Computed values

RuP3O9 in P-1 / r2SCAN / maximum phonon frequency: 1285 1/cm / frequency of the uppermost LO branch as q → 0: 1272 1/cm / first moment of the normalized phonon density of states: 542 1/cm / Debye temperature θ_D from the average phonon frequency: 1039 K / largest phonon band gap: 121 1/cm / ZPE: 100.8 meV per atom
Cs2K3OsO6 in C2/m / HSE06 / calculated minimum direct band gap: 1.46 eV
BaCa2LaPt in P4/mmm / r2SCAN / N(E_F) with SOC: 0.75 per eV per atom
I41/amd WB(001) on Im-3m W(100) / r2SCAN+rVV10 / work of separation (WoS): 6.35 J/m^2 / shortest interfacial contact distance: 2.37 Å / ΔΦ (WB relative to W): 0.414 eV
CHP5O3 in Cc / LDA (remark: doubtful) / directional harmonic mean hole mass ⟨1/m_h*⟩⁻¹: 1.449 m0
lead zirconium oxide (PbZrO3) in R-3c, electrons in the conduction band / HSE06+SOC / Seebeck coefficient S at T = 900 K and doping concentration 1e+18 cm⁻³: -664 μV/K / Seebeck coefficient S at T = 900 K and doping concentration 1e+19 cm⁻³: -466 μV/K / Seebeck coefficient S at T = 900 K and doping concentration 1e+20 cm⁻³: -274 μV/K / Seebeck coefficient S at T = 900 K and doping concentration 1e+21 cm⁻³: -121 μV/K
barium dititanate (BaTi2O5) in Pnma, Ba interstitial (Ba_i) / r2SCAN with HSE06 band edges (remark: further charges may be stable) / number of unpaired spins in charge state +2: 0.00 / number of unpaired spins in charge state +1: 1
Rb2CuBrF6 in I4/mmm / r2SCAN shifted to the HSE06 gap / calculated absorption onset relative to the band gap: 0.02 eV / optical absorption edge at 10 μm⁻¹ (direct transitions only): 1.95 eV / limiting efficiency of a 0.5-micrometre-thick solar cell based on the direct absorption spectrum: 21.7 %